Q: What does r2SCAN, quasi-harmonic to first order, at constant pressure, with the electrons' part, if any give for Heusler Fe₂VAl?
A: The C_P (r²SCAN, T = 300 K) is 85.6 J/(mol K).

Q: What does r2SCAN+rVV10, quasi-harmonic to first order, at constant pressure, with the electrons' part, if any give for ordered GeTe₀.₈₇₅S₀.₁₂₅ (R3m)?
A: The C_P (r²SCAN, T = 300 K) is 49.0 J/(mol K).

Task: estimate the r2SCAN, quasi-harmonic to first order, at constant pressure, with the electrons' part, if any result for Sc₅N₄ (R3̄m).
Answer: C_P (r²SCAN, T = 300 K) 178.2 J/(mol K)

Q: What does r2SCAN, quasi-harmonic to first order, at constant pressure, with the electrons' part, if any give for Cu₃SbSe₄ (I4̄2m)?
A: The C_P (r²SCAN, T = 300 K) is 196.0 J/(mol K).
Experimentally, it has a heat capacity of 201 J/(mol K) (298 K).

Q: What does r2SCAN+rVV10, quasi-harmonic to first order, at constant pressure, with the electrons' part, if any give for SbTe (P3̄m1)?
A: The C_P (r²SCAN, T = 300 K) is 49.8 J/(mol K).

Task: estimate the r2SCAN, quasi-harmonic to first order, at constant pressure, with the electrons' part, if any result for Mg₃HfNi₈Ga₄ (P6̄m2).
Answer: C_P (r²SCAN, T = 300 K) 384 J/(mol K)

Task: estimate the r2SCAN, quasi-harmonic to first order, at constant pressure, with the electrons' part, if any result for Ti₃Zn₂O (P4₁32).
Answer: C_P (r²SCAN, T = 300 K) 136.8 J/(mol K)

Q: What does r2SCAN, quasi-harmonic to first order, at constant pressure, with the electrons' part, if any give for CaCu5-type LaNi5 (P6/mmm)?
A: The C_P (r²SCAN, T = 300 K) is 146.4 J/(mol K).
As measured, LaNi5 (P6/mmm) has a heat capacity of 155 J/(mol K) (298.15 K, calorimetry).

Task: estimate the r2SCAN, quasi-harmonic to first order, at constant pressure, with the electrons' part, if any result for La₂Be₂SiO₇ (P4̄2₁m).
Answer: C_P (r²SCAN, T = 300 K) 208 J/(mol K)

Q: What does r2SCAN+rVV10, quasi-harmonic to first order, at constant pressure, with the electrons' part, if any give for K₂NaInSb₂ (Cmce)?
A: The C_P (r²SCAN, T = 300 K) is 149.4 J/(mol K).

Task: estimate the r2SCAN, quasi-harmonic to first order, at constant pressure, with the electrons' part, if any result for Ti₂Pt (Fd3̄m).
Answer: C_P (r²SCAN, T = 300 K) 72.9 J/(mol K)

Q: What does r2SCAN, quasi-harmonic to first order, at constant pressure, with the electrons' part, if any give for SrV₂O₅ (Pmmn)?
A: The C_P (r²SCAN, T = 300 K) is 150.4 J/(mol K).

Task: estimate the r2SCAN, quasi-harmonic to first order, at constant pressure, with the electrons' part, if any result for YRh(BO₃)₂ (R3̄).
Answer: C_P (r²SCAN, T = 300 K) 156 J/(mol K)

Q: What does r2SCAN, quasi-harmonic to first order, at constant pressure, with the electrons' part, if any give for MnCoB₂ (Pmn2₁)?
A: The C_P (r²SCAN, T = 300 K) is 74.8 J/(mol K).

Task: estimate the r2SCAN, quasi-harmonic to first order, at constant pressure, with the electrons' part, if any result for FeB-type HfSi (Pnma).
Answer: C_P (r²SCAN, T = 300 K) 44.8 J/(mol K)

Q: What does r2SCAN, quasi-harmonic to first order, at constant pressure, with the electrons' part, if any give for PtGeS (Pca2₁)?
A: The C_P (r²SCAN, T = 300 K) is 68.1 J/(mol K).

Task: estimate the r2SCAN, quasi-harmonic to first order, at constant pressure, with the electrons' part, if any result for CrB-type TaB.
Answer: C_P (r²SCAN, T = 300 K) 37.8 J/(mol K)
Experiment gives it a heat capacity of 47.34 J/(mol K) (CrB type).

Q: What does r2SCAN, quasi-harmonic to first order, at constant pressure, with the electrons' part, if any give for LiGaO₂ (I4̄2d)?
A: The C_P (r²SCAN, T = 300 K) is 72.8 J/(mol K).

Task: estimate the r2SCAN, quasi-harmonic to first order, at constant pressure, with the electrons' part, if any result for α-Bi₂O₃.
Answer: C_P (r²SCAN, T = 300 K) 108.0 J/(mol K)
In the lab, Bi2O3 (P21/c) shows a heat capacity of 27.125 cal/(mol K) (α, 298 K).

Task: estimate the r2SCAN, quasi-harmonic to first order, at constant pressure, with the electrons' part, if any result for Tb₄PtGa₁₂ (Im3̄m).
Answer: C_P (r²SCAN, T = 300 K) 422 J/(mol K)

Q: What does r2SCAN, quasi-harmonic to first order, at constant pressure, with the electrons' part, if any give for ordered Mg₀.₈Zn₀.₂Se (R3m)?
A: The C_P (r²SCAN, T = 300 K) is 46.4 J/(mol K).

Task: estimate the r2SCAN, quasi-harmonic to first order, at constant pressure, with the electrons' part, if any result for YCoC (Pmmm).
Answer: C_P (r²SCAN, T = 300 K) 61.5 J/(mol K)